Simulation summary

Compound & Symmetry & Functional & Theoretical minimum direct energy gap [eV] \\
\hline
La$_{2}$FeVO$_{6}$ & C2/m & r2SCAN+U & 0.67 \\